Simulation summary

InAl2AsP2 [No. 156] by MS1 → conventional cell volume (6 atoms) 139.2 Å³, volume per atom 23.19 Å³